DFT results

BEEF-vdW gives Li₂GeCl₄ (space group No. 139) a unit cell volume (14 atoms) of 370.2 Å³.
r²SCAN+rVV10 predicts that LaBiSbO₆ (space group No. 163) has a unit cell volume (Z = 2) of 272.5 Å³ and a volume per atom of 15.14 Å³.